According to PBEsol+D3, InZnAsSe (#160) has an elastic constant C33 of 111.3 GPa, an elastic constant C44 of 22.72 GPa, a ν_VRH of 0.326, a longitudinal sound speed in the polycrystalline material of 4.233 km/s, a transverse elastic wave velocity in the polycrystal of 2.151 km/s and a Debye temperature from elastic constants of 244.5 K.
At the r²SCAN level, Ir2RuSi2 (#164) shows a volumetric mass density of 12.86 g cm⁻³, a ΔE vs. competing phases of 39 meV atom⁻¹, a cohesive energy (E_coh) of 6.55 eV/atom and a density of states at the Fermi energy of 0.51 per eV per atom.
At the PBEsol+DMFT level, CrZr2NbN4 (C2/m) shows a largest screened d-shell local moment in the paramagnetic phase of 2.310 μB and a highest instantaneous on-site magnetic moment of the d electrons of 2.687 μB.
At the r2SCAN+rVV10 level, In2K3I5 (#12) shows a mean atomic volume of 42 Å3/atom.